With r²SCAN, we obtain for Cu2Sb (P4/nmm) a largest phonon frequency in the Brillouin zone of 208 cm-1, a DOS-weighted average phonon frequency ω_av of 124 cm-1, a Θ_D from the first moment of the phonon DOS of 238 K, a largest gap in the phonon spectrum of 0 cm-1, a zero-point energy correction of 23.1 meV per atom and a specific heat at constant volume at 298 K of 0.291 J/(g K).
With r²SCAN, we obtain for CaGa (Cmcm) a largest phonon frequency in the Brillouin zone of 214 cm-1, a DOS-weighted average phonon frequency ω_av of 135 cm-1, a Θ_D from the first moment of the phonon DOS of 259 K, a largest gap in the phonon spectrum of 0 cm-1, a zero-point energy correction of 25.1 meV per atom and a specific heat at constant volume at 298 K of 0.437 J/(g K).
Calculations on FeTi2O2(PO4)2 (P21/c) with r2SCAN+U yield a largest phonon frequency in the Brillouin zone of 1214 cm-1, a highest zone-centre LO frequency of 1211 cm-1, a DOS-weighted average phonon frequency ω_av of 474 cm-1, a Θ_D from the first moment of the phonon DOS of 910 K, a largest gap in the phonon spectrum of 165 cm-1 and a zero-point energy correction of 88.2 meV per atom.
Calculations on Zr2Ni21B6 (Fm-3m) with r²SCAN yield a largest phonon frequency in the Brillouin zone of 563 cm-1, a DOS-weighted average phonon frequency ω_av of 269 cm-1, a Θ_D from the first moment of the phonon DOS of 515 K, a largest gap in the phonon spectrum of 147 cm-1, a zero-point energy correction of 49.9 meV per atom and a specific heat at constant volume at 298 K of 0.418 J/(g K).